Formula, Symmetry, Theory, Remark, Result
Rh3Al2, "I4/mmm, No. 139", DFT (r2SCAN), -, total spin moment 0.00 μB per formula unit
GaVF4, "C2/c, No. 15", r2SCAN+U, -, total spin moment 2.00 μB/formula unit
Co5As, "Cmmm, No. 65", DFT (r2SCAN), another spin order may be lower, net moment per formula unit 8.21 μB
La2CdGe3, "Pnma, No. 62", DFT (PBEsol), -, total magnetic moment per formula unit 0.00 μB
Pd6AuTe, "Fm-3m, No. 225", DFT (r2SCAN), -, net moment 0.00 μB/formula unit
Nb2RuB2, "P4/mnc, No. 128", hybrid DFT (HSE06), -, total magnetic moment per formula unit 0.00 μB
NaO2, "Cmcm, No. 63", DFT (r2SCAN), -, total spin moment 0.00 μB per formula unit
Gd7HfV7SiO32, "Fmm2, No. 42", hybrid DFT (HSE06), the magnetic order is undecided, magnetic moment 7.00 μB/formula unit
LiCdTeCl, I212121, r2SCAN+rVV10, -, magnetic moment per formula unit 0.00 μB
Sr3Nb2O8, "R-3m, No. 166", hybrid DFT (HSE06), -, magnetic moment 0.00 μB/formula unit
Ge2VSbTe5, "P3m1, No. 156", HSE03, another spin order may be lower, net magnetic moment 2.02 μB per formula unit
Mn2Ta5, I4/mmm, MGGAC, another spin order may be lower, magnetic moment 5.60 μB/formula unit
Co2MnS4, "Fd-3m, No. 227", DFT (r2SCAN), -, net moment 0.00 μB/formula unit
CsCe2CuTeSe3, Cmcm, r2SCAN+rVV10, -, magnetic moment per formula unit 0.00 μB
TiAu2Cu, "P4/mmm, No. 123", DFT (LDA), -, magnetic moment 0.00 μB per formula unit
VCu4Al, F-43m, DFT (r2SCAN), -, total spin moment 0.00 μB per formula unit